Computed values

| Crystal | Space group | Functional | Computed lowest direct bandgap [eV] |
|---|---|---|---|
| orthorhombic USr₂Se₄ | Pbam | hybrid DFT (HSE06) | 2.57 |